DFT results

Task: estimate the r2SCAN+rVV10 result for tetragonal K2CuBr4 in P4/mmm, No. 123.
Answer: unit cell volume 229.4 Å³ and number of atoms in the cell 7

Q: What does PBE give for CdHgSTe in P3m1?
A: The cell volume is 127.2 Å³ and the number of formula units Z is 1.

Task: estimate the r2SCAN+rVV10 result for Pb4Sn11WTe16 in I4/mmm.
Answer: conventional cell volume 2038 Å³ and number of atoms in the cell 64

Q: What does PBEsol give for tetragonal Zr2PdSi2 in P4/mbm, No. 127?
A: The cell volume is 166.0 Å³ and the number of atoms in the cell is 10.

Q: What does r2SCAN+rVV10 give for C8H7Cl4N2O2 in P21/m?
A: The cell volume V (46 atoms) is 528.1 Å³.

Task: estimate the PBE result for cubic Ca2Pd in Fm-3m, No. 225.
Answer: unit cell volume 355.1 Å³ and number of formula units Z 4

Q: What does r²SCAN give for monoclinic InNbO4 in C2/m, No. 12?
A: The unit-cell volume (Z = 8) is 684.5 Å³ and the volume per atom is 14.26 Å³.

Q: What does HSE06 give for cubic Mo6SbAs in Pm-3, No. 200?
A: The unit-cell volume is 123.9 Å³ and the number of formula units Z is 1.

Q: What does r²SCAN give for tetragonal NiCu2Li in P4/mmm, No. 123?
A: The cell volume is 44.46 Å³ and the number of formula units Z is 1.

Task: estimate the GFN1-xTB (tight binding) result for monoclinic Ti4FeS8 in C2/m, No. 12 (remark: doubtful: it relaxed to a cell whose proportions differ from the given one's by over 8%).
Answer: unit-cell volume (Z = 2) 423.1 Å³

Q: What does MACE-MPA-0 (machine-learned potential) give for hexagonal HfCo7 in P-6m2, No. 187?
A: The conventional cell volume is 95.94 Å³ and the number of atoms in the cell is 8.

Task: estimate the EAM (force field) result for Co2Pd7 in P-31m.
Answer: cell volume V 126.5 Å³ and number of formula units Z 1

Q: What does r²SCAN give for tetragonal CaNi4Cu8 in I4/mmm, No. 139?
A: The unit cell volume (26 atoms) is 324.2 Å³ and the volume per atom is 12.47 Å³.

Q: What does r²SCAN give for rhombohedral MnCo7Ga3Al3 in R3, No. 146?
A: The volume of the conventional unit cell (hexagonal axes, Z = 3) is 487.6 Å³ and the volume per atom is 11.61 Å³.

Q: What does PET-OMAD-S+D3(BJ) (machine-learned potential) give for rhombohedral In7As5Sb2 in R3m, No. 160?
A: The conventional cell volume (hexagonal axes) is 1218 Å³ and the number of formula units Z is 3.

Task: estimate the PBEsol result for cubic MgZrPtAg in F-43m, No. 216.
Answer: volume of the unit cell 281.8 Å³ and number of formula units Z 4